First-principles data

r²SCAN + SOC gives orthorhombic MnIrGe2 (space group Pmmn) an orbital magnetic moment of iridium with spins along the a axis of -0.005 μB.

r2SCAN meta-GGA predicts that Ag2Au8Ge (space group P4/mmm) has an abs. cross section per particle volume (small sphere in water, 400–700 nm) of 29 μm²/μm³ and an abs. cross section per particle volume (small sphere in water, 700–1350 nm) of 1.6 μm²/μm³.